Computed values

formula & symmetry & system & method & remark & theoretical band gap [eV] & expt. \\
\hline
TaAl$_2$ & P6/mmm & on the lattice of ZrAl2 & LDA+SOC & - & 0.00 & - \\
CdHgZnSe$_3$ & Imm2 & - & HSE & - & 1.06 & - \\
CuNCO & P2$_1$/m & +1.5% biaxial strain in the (001) plane, other dimensions held & HSE06+D3 & - & 4.51 & - \\
CaSiF₆ & #148 & - & HSE & - & 10.15 & - \\
Cs(O$_2$)$_2$Cl & I4/mmm & - & r²SCAN & - & 1.71 & - \\
PtN$_2$O$_2$ & R$\bar{3}$m & +1.5% biaxial strain in the (0001) plane & BEEF-vdW & - & 1.41 & - \\
CsNa$_2$F$_3$ & Immm & - & HSE12s & - & 8.10 & - \\
NiPd$_2$In$_3$ & P3m1 & - & GGA-PBEsol & - & 0.00 & - \\
InBN2 & P-4m2 & -1.5% biaxial strain in the (110) plane & TPSSh & - & 1.51 & - \\
Te$_2$I (ditellurium iodide) & Pnma & - & HSE & - & 0.83 & Te2I (phase not stated): band gap 0.69 eV (single crystal, thermal gap from conductivity, electrical conductivity vs temperature) \\
SnIrS & P2$_1$/c & - & HSE & - & 1.04 & - \\
TiSn & Pnma & - & HSE & - & 0.00 & - \\
YSiS$_3$ & P2$_1$/c & - & r²SCAN & - & 2.44 & - \\
CuCd(SeO$_3$)$_2$ & P2$_1$/c & - & revPBE+D3 & - & 0.96 & - \\
NiAs-type magnesium selenide & P6$_3$/mmc & - & DD-r2SCANH with spin-orbit coupling & - & 3.92 & MgSe (zinc blende, F-43m): band gap 4.05 eV (300 K) \\
Na$_6$GeI$_8$ & Fm$\bar{3}$m & - & HSE & - & 3.60 & - \\
Nd$_3$NiAlS$_7$ & P6$_3$ & - & HSE & 4f levels left out & 2.92 & - \\
Li2CdGa2O5 & C222 & - & HSE & - & 3.30 & - \\
BiScWO$_6$ & P$\bar{3}$1c & - & GW (G0W0 from r2SCAN) & - & 2.78 & - \\
Ag$_2$SbGaTe$_4$ & Aem2 & - & GGA-PBEsol & - & 0.19 & - \\
Ta₂NbAsSb₂ & Amm2 & - & HSE12s & - & 0.00 & - \\
SrBiFeZrO$_6$ & R3 & - & MS2 & not the ground state & 0.00 & - \\
MgZn6Se7 & R3m & - & r²SCAN & - & 1.94 & - \\
CsRbPb$_2$I$_6$ & Pmn2$_1$ & - & PBEsol+D3 & - & 2.39 & - \\